Computed values

r2SCAN+rVV10 gives NbO2F (Cc) a conventional cell volume (16 atoms) of 220.3 Å³.

AM05 gives CaO2 (C2/c) a conventional cell volume (Z = 4) of 147.7 Å³.

HSE06 hybrid DFT predicts that MgPb₂Sn₂S₅ (R3m) has a conventional cell volume (hexagonal axes, Z = 3) of 719.9 Å³ and a volume per atom of 24.00 Å³.

r2SCAN+D3(BJ) gives Ti₃SeS₅ (R3) a conventional cell volume (hexagonal axes) of 528.1 Å³ and a number of atoms in the cell of 27.

HSE06 hybrid DFT predicts that K3LiAg2As2 (C2/m) has a conventional cell volume of 451.7 Å³ and a number of formula units Z of 2.

r2SCAN meta-GGA predicts that Ta₂Cr₃Si (P6₃/mmc) has a conventional cell volume of 162.7 Å³, a number of formula units Z of 2 and a volume per atom of 13.56 Å³.

r2SCAN meta-GGA gives Zr₂Ni₃P₃ (Pnma) a conventional cell volume (32 atoms) of 445.1 Å³ and a volume per atom of 13.91 Å³.

DFT (PBEsol) predicts that CsCl-type lithium auride (Pm3̄m) has a conventional cell volume of 28.53 Å³ and a number of formula units Z of 1.

HSE12s gives Y₂In₃Al₃ (Pmmm) a conventional cell volume of 174.9 Å³ and a number of formula units Z of 1.

DFT (PBEsol) gives FeIr3Ga4 (Im-3m) a conventional cell volume of 212.8 Å³, a number of atoms in the cell of 16 and a volume per atom of 13.30 Å³.

r2SCAN meta-GGA predicts that Hf₃GeO₈ (I4̄2m) has a conventional cell volume of 259.4 Å³, a number of atoms in the cell of 24 and a volume per atom of 10.81 Å³.

PET-MAD-S 1.6 (machine-learned potential) predicts that In3Al3PSb5 (P3m1) has a conventional cell volume (Z = 1) of 366.4 Å³.

RPBE gives NaGe₃P₃ (Pmc2₁) a conventional cell volume (14 atoms) of 344.8 Å³ and a volume per atom of 24.63 Å³.

r2SCAN meta-GGA predicts that YNi₄Zn₂ (I4/mmm) has a conventional cell volume (14 atoms) of 188.4 Å³ and a volume per atom of 13.46 Å³.

r2SCAN+rVV10 gives Tl2Te5 (C2/m) a conventional cell volume of 489.4 Å³, a number of atoms in the cell of 14 and a volume per atom of 34.96 Å³.

BLYP gives Ni3In2Bi2 (C2/m) (remark: doubtful: it relaxed to a cell whose proportions differ from the given one's by over 8%) a conventional cell volume (14 atoms) of 313.4 Å³.